[r2SCAN meta-GGA] Mo4Rh3Ir2 (#12): free-carrier plasma energy without interband screening = 4.95 eV, unscreened plasma energy (minimum over polarisation directions) = 4.02 eV, plasmonic quality factor −ε1/ε2 at 633 nm = 0.17, total solar absorptance of an opaque surface = 29 %, T_vis of a 10 nm film = 9 %, bandwidth of hyperbolic dispersion = 0.00 eV